Calculations on FeSi-type AlPt with PET-OMat-S (machine-learned potential) yield a unit cell volume (Z = 4) of 118.6 Å³.
Calculations on La8Al2Ge in C2/m with GGA-PBEsol yield a cell volume V (Z = 2) of 647.9 Å³.
With PET-MAD-S 1.6 (machine-learned potential), we obtain for chalcopyrite CuBSe2 in I-42d a unit cell volume of 270.7 Å³, a number of atoms in the cell of 16 and a volume per atom of 16.92 Å³.
Calculations on Hf$_{4}$N$_{3}$ in R3m with r²SCAN yield a unit cell volume (hexagonal axes, Z = 3) of 278.0 Å³.